First-principles data

## monoclinic Hg2AsCl2 (C2/m)
r2SCAN and r2SCAN+rVV10 results
total (electronic + ionic) dielectric constant: 18.8

## Sr3Mn2O6 (R-3c)
r2SCAN+U and HSE06 results
total (electronic + ionic) dielectric constant: 13.7

## tetragonal lead(II) oxide (P4/nmm)
BLYP results
remark: it relaxed far from the starting structure
total (electronic + ionic) dielectric constant: 7.3
observed: static permittivity = 25.9 (tetragonal, 298 K)

## hexagonal lithium potassium sulfate (P63)
r²SCAN results
total (electronic + ionic) dielectric constant: 5.2

## Mg2Zn4S2Te3Se (C2)
r²SCAN results
total (electronic + ionic) dielectric constant: 9.1

## orthorhombic MgPb2SSe2 (Cmc21)
GGA-PBEsol results
remark: doubtful
total (electronic + ionic) dielectric constant: 53.5

## triclinic KNaMnSi4O10 (P-1)
r2SCAN+U and HSE06 results
total (electronic + ionic) dielectric constant: 6.0

## triclinic CsYSnS4 (P-1)
HSEsol results
total (electronic + ionic) dielectric constant: 10.2